Calculated properties

Al4SiGe3P4 in Cm, monoclinic by PBEsol -> cell volume 506.2 Å³, number of atoms in the cell 24